Simulation summary

* BaMgIn2Ge (space group Imm2): DFT-r2SCAN interband ε2 at 3 eV 17, interband ε2 at 5 eV 4.8
* orthorhombic Ru2Si3 (space group Pbcn), substitutional Al impurity at the Si site, 8d site (0.18, 0.06, 0.59): r2SCAN with HSE06 band edges acceptor ionization energy (0/-1) 0.00 eV, transition level ε(0/-1) measured down from the CBM 1.09 eV
* monoclinic La8CuAl2 (space group C2/m): DFT-r2SCAN lightness (L*) 85, colour parameter a* 0.00, b* coordinate in CIELAB colour space 0.00, CIELAB chroma C* 0.00
* CaLaPtGa (space group Amm2): DFT-r2SCAN principal EFG component Vzz at the Ca site 0.62 ×10²¹ V/m², EFG asymmetry (Ca) 0.19, Ca NQCC (absolute value) 0.610 MHz, highest Ca NQR frequency 0.130 MHz, principal EFG component Vzz at the La site -7.76 ×10²¹ V/m², EFG asymmetry (La) 0.60
* monoclinic Hg2SO4 (space group P2/c): DFT-HSE06 theoretical direct gap Eg^dir 4.25 eV
* tetragonal ErAgS2 (space group I41md): DFT-r2SCAN (remark: 4f levels left out) energy above hull (E_hull) 18 meV/atom, mass density 6.56 g/cm^3
* La8RuAg2N (space group P-1): DFT-r2SCAN mean atomic volume 30 Å3/atom
* monoclinic Zn2VO3(PO4) (space group Cm): DFT-r2SCAN me* 6.50 m_0
* rhombohedral KCrO2 (space group R-3m): DFT-HSE06 double refraction at 193 nm calculated from HSE06 hybrid-functional bands 0.397, real part of the complex refractive index at 193 nm from HSE06 bands 2.50
* tetragonal MgVGe (space group P4/nmm), at 2 gigapascals: DFT-HSE06 mean atomic volume 16 Å3/atom
* orthorhombic Sc5GaSb3 (space group Pnma): DFT-r2SCAN principal EFG component Vzz at the Ga site 7.03 ×10²¹ V/m², EFG asymmetry (Ga) 0.14, Ga NQCC (absolute value) 29.1 MHz, highest Ga NQR frequency 14.6 MHz
* ErVO4 (space group I41/amd): DFT-r2SCAN principal EFG component Vzz at the V site -4.07 ×10²¹ V/m², EFG asymmetry (V) 0.00, V NQCC (absolute value) 5.11 MHz, highest V NQR frequency 1.10 MHz, principal EFG component Vzz at the O site 1.94 ×10²¹ V/m², EFG asymmetry (O) 0.76
* KSn2I8 (space group C2/m): r2SCAN+rVV10 theoretical band gap Eg 0.0 eV
* tetragonal BaLa2PdO5 (space group P4/mbm): an optimally tuned hybrid with spin-orbit coupling theoretical band gap Eg 4.6 eV
* C15 NdPt2(100)/tetragonal ZnGa2Se4(100) Schottky contact: r2SCAN+rVV10 with HSE06 band edges (remark: this method failed a lab check: a barrier's change between two metals on one substrate; 4f levels left out) Schottky barrier Φn 0.896 eV, Schottky barrier Φp 1.53 eV
* PdAgAu (space group Imm2): DFT-r2SCAN mass density 13.82 g/cm^3, energy above the convex hull of competing phases 4 meV/atom, cohesive energy 3.58 eV/atom, total density of states (TDOS) at EF 0.28 per eV per atom
* P6/mmm VB2(10-12) on I-42d AgAlTe2(110): r2SCAN+rVV10 with HSE06 band edges (remark: this method failed a lab check: a barrier's change between two metals on one substrate) Schottky barrier Φn 0.912 eV, Schottky barrier Φp 1.05 eV
* orthorhombic HfMo5 (space group Cmmm): DFT-PBEsol lowest Γ-point phonon frequency excluding acoustic modes (imaginary reported as negative) 153.9 1/cm
* monoclinic CdZn4Se3Te2 (space group Cm), (001) in-plane biaxial strain of +1.6%: SevenNet-0 (machine-learned potential) mean atomic volume 27 Å3/atom
* hexagonal Sc4ZnC2S (space group P-6m2): DFT-r2SCAN principal EFG component Vzz at the S site 2.46 ×10²¹ V/m², EFG asymmetry (S) 0.00, S NQCC (absolute value) 4.12 MHz, highest S NQR frequency 2.06 MHz
* trigonal SrAl2C2 (space group P-3m1): r2SCAN+SOC spin splitting of the valence band 0.00 meV, coefficient α of the SOC-induced valence-band spin splitting 0.00 eV Å, SOC-induced conduction-band spin splitting 0.00 meV, k-linear conduction-band spin-splitting coefficient 0.00 eV Å
* interface of Ge with GaP0.0625As0.9375, pseudomorphic on Ge(110): HSE06+SOC valence band discontinuity ΔEv (positive if higher in the first layer) 0.601 eV, theoretical energy gap of the first layer 0.716 eV, theoretical energy gap of the second layer 1.350 eV
* GeS2 (space group P42/nmc), Ge on S's site, in the growth that favours it most: r2SCAN+rVV10 with HSE06 band edges (remark: further charges may be stable) defect formation energy ΔHD,q (q = 0, EF = EV) 0.60 eV, defect formation energy ΔHD,q (q = -1, EF = EV) 2.88 eV, defect formation energy ΔHD,q (q = -2, EF = EV) 5.12 eV
* orthorhombic Ni2PdB (space group Cmcm): DFT-r2SCAN Fermi-level density of states 0.59 per eV per atom
* monoclinic HgZnAs4 (space group C2): r2SCAN+rVV10 net magnetic moment μ 0.0 μB/atom
* tetragonal MgPt5Ge (space group P4/mmm): DFT-r2SCAN Pt 5d contribution to N(EF) in states per eV per Pt atom 0.63, Ge 4s contribution to N(EF) in states per eV per Ge atom 0.052, Ge 4p contribution to N(EF) in states per eV per Ge atom 0.30
* rhombohedral In2S3 (space group R-3c), strained +3% in shear between [0001] and [1-100]: DFT-HSE06 lowest Γ-point phonon frequency excluding acoustic modes (imaginary reported as negative) 62.93 1/cm
* rhombohedral Cs3Rb2LiSb2 (space group R-3m): DFT-HSE06 theoretical Eg^dir 1.665 eV
* triclinic Ti4GeSi7 (space group P-1): DFT-r2SCAN 11 component of the elastic stiffness tensor in Voigt notation 318 GPa, 12 component of the elastic stiffness tensor in Voigt notation 62.2 GPa, 13 component of the elastic stiffness tensor in Voigt notation 96.7 GPa, 22 component of the elastic stiffness tensor in Voigt notation 202 GPa, 23 component of the elastic stiffness tensor in Voigt notation 55.8 GPa, 33 component of the elastic stiffness tensor in Voigt notation 283 GPa
* MgIn5Ga (space group P4/mmm): DFT-r2SCAN unscreened intraband plasma energy 7.91 eV, minimum unscreened ħω_p over polarizations 7.73 eV, energy of the lowest plasmon mode 11.46 eV, −ε1/ε2 at 633 nm 1.8, solar energy absorption of an opaque layer 14 %, daylight transmittance of a 10 nm film 13 %
* tetragonal Cr3Mn (space group P4/mmm): DFT-r2SCAN Cr 3d contribution to N(EF) in states per eV per Cr atom 0.47, Mn 3d contribution to N(EF) in states per eV per Mn atom 0.25
* orthorhombic C2H4N3O4PZn (space group Pca21): r2SCAN+rVV10 K/μ 2.79, speed of sound (longitudinal) 4.59 km/s, transverse speed of sound 2.26 km/s, mean sound velocity vm 2.54 km/s, T_Debye 346 K, minimum lattice thermal conductivity κ_min 1.1 W m-1 K-1